DFT results

| Crystal | Space group | System | Method | 300 K Seebeck coefficient when doped to 1e+18 carriers per cubic centimeter [μV K⁻¹] | 300 K Seebeck coefficient when doped to 1e+19 carriers per cubic centimeter [μV K⁻¹] | 300 K Seebeck coefficient when doped to 1e+20 carriers per cubic centimeter [μV K⁻¹] | 300 K Seebeck coefficient when doped to 1e+21 carriers per cubic centimeter [μV K⁻¹] |
|---|---|---|---|---|---|---|---|
| ZnVO3F | P21/m | electrons | HSE06 with spin–orbit coupling | -696 | -498 | -303 | -134 |